Simulation summary

When a P self-interstitial in ordered Ga0.25Al0.75P in P-43m is calculated with r2SCAN with HSE06 band edges, the (+3/+1) charge transition level above the VBM is 0.15 eV, the (+3/+1) charge transition level below the CBM is 2.16 eV, the (+1/0) charge transition level above the VBM is 1.26 eV, the (+1/0) charge transition level below the CBM is 1.05 eV, the (0/-1) charge transition level above the VBM is 1.33 eV and the (0/-1) charge transition level below the CBM is 0.98 eV.
We ran HSE06 on a S-on-In antisite defect in In2Se2S in C2/m (Wyckoff position 4i (0.12, 0, 0.44)) (remark: The perfect crystal gains by a distortion that a defect or a carrier set off in another calculation, so it is probably unstable at 0 K, and these numbers are for the undistorted form) and found that its (+1/0) charge transition level above the VBM is 1.02 eV, its (+1/0) charge transition level below the CBM is 0.97 eV, its (0/-1) charge transition level above the VBM is 1.02 eV and its (0/-1) charge transition level below the CBM is 0.97 eV.
We ran HSE06 on Co substituting for Mg in NiAs-type magnesium telluride and found that its (0/-1) charge transition level above the VBM is 1.16 eV and its (0/-1) charge transition level below the CBM is 0.35 eV.
When Ga on Bi's site in Bi3GaS6 in Cmc21 (site 8b at 0.19 0.4 0.07) is calculated with r2SCAN+rVV10 with HSE06 band edges, the (+4/+2) charge transition level above the VBM is 0.58 eV, the (+4/+2) charge transition level below the CBM is 1.56 eV, the (+2/0) charge transition level above the VBM is 1.43 eV, the (+2/0) charge transition level below the CBM is 0.72 eV, the (0/-2) charge transition level above the VBM is 1.80 eV and the (0/-2) charge transition level below the CBM is 0.34 eV.
When a vacancy of Ge next to interstitial H in rutile GeO2 in P42/mnm is calculated with HSE06 (remark: the host may rearrange around v_Ge–H_i(+1); the host may rearrange around v_Ge–H_i(0); v_Ge–H_i can rearrange into a lower defect), the (+1/0) charge transition level above the VBM is 1.08 eV and the (+1/0) charge transition level below the CBM is 2.66 eV.
When F substituting for Se in GeSiSe3 in C2/m (Wyckoff position 4i (0.31, 0, 0.12)) is calculated with r2SCAN+rVV10 with HSE06 band edges, the (+1/0) charge transition level above the VBM is 0.70 eV, the (+1/0) charge transition level below the CBM is 0.84 eV, the (0/-1) charge transition level above the VBM is 0.71 eV and the (0/-1) charge transition level below the CBM is 0.83 eV.
When electrons trapped by the film itself in amorphous ZrO2 (mean across sites) is calculated with r²SCAN (remark: the same calculation in HSE06 failed its lab check; a learned potential made the glass), the (0/-1) charge transition level above the VBM is 3.77 eV, the (-1/-2) charge transition level above the VBM is 3.96 eV and the (0/-2) charge transition level above the VBM is 3.86 eV.
We ran r2SCAN with HSE06 band edges on Tb substituting for Hg in HgRh2Se4 in Fd-3m (remark: further charges may be stable; 4f levels left out) and found that its (+1/0) charge transition level above the VBM is 0.94 eV and its (+1/0) charge transition level below the CBM is 0.01 eV.
We ran HSE06 on N substituting for O in hexagonal perovskite Ba5Ta4O15 (Wyckoff 3e, x = 0.5, y = 0, z = 0) and found that its (+1/0) charge transition level above the VBM is 1.23 eV, its (+1/0) charge transition level below the CBM is 3.30 eV, its (0/-1) charge transition level above the VBM is 1.56 eV and its (0/-1) charge transition level below the CBM is 2.97 eV.
We ran HSE06 on a Ga-on-Sr antisite defect in SrGa2O4 (strontium gallate) in P21 and found that its (+1/0) charge transition level above the VBM is 3.46 eV, its (+1/0) charge transition level below the CBM is 1.35 eV, its (0/-1) charge transition level above the VBM is 3.60 eV and its (0/-1) charge transition level below the CBM is 1.21 eV.
When Sn substituting for Bi in Bi10Mo3O24 in C2 (4c position, (x, y, z) = (0.24, 0.48, 0.81)) is calculated with HSE06, the (+1/-1) charge transition level above the VBM is 2.12 eV and the (+1/-1) charge transition level below the CBM is 1.70 eV.
When a Cu-on-Hg antisite defect in Cu2HgSnTe4 in I-42m is calculated with HSE06, the (0/-1) charge transition level above the VBM is 0.03 eV and the (0/-1) charge transition level below the CBM is 0.36 eV.
When a vacancy on the P sublattice in Ba2P2Se6 (barium hexaselenohypodiphosphate) in P21/c is calculated with r2SCAN+rVV10 with HSE06 band edges, the (+1/-1) charge transition level above the VBM is 1.72 eV and the (+1/-1) charge transition level below the CBM is 1.41 eV.
We ran r2SCAN with HSE06 band edges on a P self-interstitial in chalcopyrite GaAs0.5P0.5 and found that its (+1/0) charge transition level above the VBM is 0.80 eV, its (+1/0) charge transition level below the CBM is 1.25 eV, its (0/-1) charge transition level above the VBM is 0.98 eV and its (0/-1) charge transition level below the CBM is 1.07 eV.
When a vacancy on the P sublattice in CuP2Se in Pbca (8c position, (x, y, z) = (0.2, 0.52, 1.0)) is calculated with HSE06, the (-1/-2) charge transition level above the VBM is 1.11 eV and the (-1/-2) charge transition level below the CBM is 0.35 eV.
We ran r2SCAN+rVV10 with HSE06 band edges on Se vacancy in alpha-SnSe in Pnma (remark: further charges may be stable) and found that its (+2/0) charge transition level above the VBM is 0.55 eV and its (+2/0) charge transition level below the CBM is 0.49 eV.